Computed values

When La5Fe2Au in No. 140 is calculated with r²SCAN, the E_form is -0.12 eV per atom.
When Y2AuAg in No. 38 is calculated with GGA-PBEsol, the volume is 23.4 Å3/atom.
We ran r²SCAN on La2Pd3AgZn4 in No. 115 and found that its plasma frequency is 4.77 eV, its rms electron group velocity at EF is 5.90 ×10⁵ m/s, its ρλ is 13.3 ×10⁻¹⁶ Ω m², its lowest Drude plasma frequency is 3.90 eV, its maximum plasma energy ħω_p is 5.15 eV and its ρλ product along the best axis is 11.2 ×10⁻¹⁶ Ω m².
When the (0001) surface of C40 NbSi2 is calculated with LDA, the work function φ is 4.25 eV. In experiments on NbSi2 (P6222), the work function is 4.18 eV (298 K).
We ran HSE on Fr2MoOCl5 in I4mm and found that its lowest zone-centre optic mode frequency (negative when imaginary) is 20.71 cm^-1.
We ran r²SCAN on ordered InP0.8Sb0.2 in No. 119 (-3% biaxial strain in the (001) plane, other dimensions held) (remark: without LO-TO splitting) and found that its highest phonon wavenumber at q = 0 (without LO–TO splitting) is 347 cm^-1.
When AgMg2AlSe4 in I-42m is calculated with r2SCAN+rVV10, the u_rms of Ag along c at 298 K is 0.185 Å, the u_rms of Ag perpendicular to c at 298 K is 0.164 Å, the u_rms of Mg along c at 298 K is 0.130 Å, the u_rms of Mg perpendicular to c at 298 K is 0.125 Å, the u_rms of Al along c at 298 K is 0.107 Å and the u_rms of Al perpendicular to c at 298 K is 0.110 Å.
When BeO in P42/mnm (+4.5% uniaxial strain along [100]) is calculated with LDA, the lowest zone-centre optic mode frequency (negative when imaginary) is 197.4 cm^-1, the one-third of the trace of the high-frequency dielectric tensor is 3.026 and the polarization-averaged long-wavelength refractive index is 1.740. Measurements on unstrained BeO (P63mc) find an electronic permittivity of 3 (optical dielectric constant). Measurements on unstrained BeO (hexagonal, P63mc) find a refractive index of 1.719 (293 K).
We ran r²SCAN on Sn2OF5 in No. 12 (at 300 K) and found that its size of cubic forces relative to harmonic forces in per cent for classical thermal motion is 18, its percentage contribution of four-phonon processes to the scattering of heat-carrying phonons is 25 and its coherences' conductivity κC as a percentage of total lattice thermal conductivity is 30.
We ran r²SCAN on Sc3Ni7Al2 in No. 166 and found that its ρλ product along the least favorable axis is 19.7 ×10⁻¹⁶ Ω m².
When FeCrTeO6 in P42nm is calculated with r2SCAN+U, the total magnetic moment per atom is 0.22 μ_B/atom.
When Na2Zn2TeO6 in No. 12 is calculated with r²SCAN, the G-modulus is 46.8 GPa, the modulus of elasticity in tension is 120 GPa, the Poisson's ratio (μ) is 0.28, the calculated density is 5.03 g cm⁻³, the B is 81.4 GPa and the universal anisotropy is 1.1.
We ran r2SCAN+rVV10 on ordered AgInTe1.5Se0.5 in No. 5 and found that its B/G ratio is 3.47, its longitudinal speed of sound is 3.30 km/s, its transverse acoustic velocity is 1.51 km/s, its mean sound speed is 1.70 km/s, its Debye temperature (ΘD) is 159 K and its theoretical minimum κL is 0.35 W m⁻¹ K⁻¹.
We ran r²SCAN on Y3Pd2Zn in No. 164 and found that its unscreened free-carrier plasma energy ħω_p is 4.31 eV, its minimum unscreened plasma energy over polarizations is 3.95 eV, its lowest plasmon energy ħω_pl is 11.67 eV, its negative of the ratio of the real to the imaginary part of the permittivity at 633 nm is 0.48, its solar absorptance at zero transmittance is 39 % and its daylight transmission at 10 nm thickness is 52 %.
We ran r²SCAN on Rb-struvite (RbMgPO4·6H2O) and found that its powder d_eff is 0.52 pm/V, its d_max for E(2ω) ∥ E(ω) is 0.84 pm/V and its Miller's delta is 0.256 pm/V.
When the (001) surface of Zr8Co2N in No. 12 (Zr-terminated, with Zr and Co beneath) is calculated with r²SCAN, the γ_surf is 1.70 J m⁻².